Within r2SCAN meta-GGA, Sc3Co5B2 (space group P4/mbm) is found to have a volume per atom of 12 A^3/atom.